r2SCAN predicts that La on Zr's site next to Ta on Hf's site in HfZrO4 in Pc (an ordered alloy) (remark: some electrons of La_Zr–Ta_Hf(-4) may be the host's own) has a metastable transition level above valence band (-3/-4) of 4.40 eV.

WC gives cubic Ca3GaO in Pm-3m (+0.8% biaxial strain parallel to (001)) a density of states within about 0.2 eV of the Fermi level of 0.724 states/eV per atom.

HSE06 with spin–orbit coupling gives hole carriers in tetragonal K3ZnH5 in I4/mcm a Seebeck coefficient at 300 K (doping 1e+18 per cm³) of 611 μV/K, a Seebeck coefficient at 300 K (doping 1e+19 per cm³) of 414 μV/K, a Seebeck coefficient at 300 K (doping 1e+20 per cm³) of 229 μV/K and a Seebeck coefficient at 300 K (doping 1e+21 per cm³) of 102 μV/K.

r2SCAN predicts that orthorhombic AlVMoO7 in Pnma has a shear modulus of 40.7 GPa, a Young's modulus of 106 GPa, a Poisson ratio of 0.30, a density of 3.38 g/cm³, a hydrostatic bulk modulus of 84.4 GPa and a universal anisotropy index of 0.93.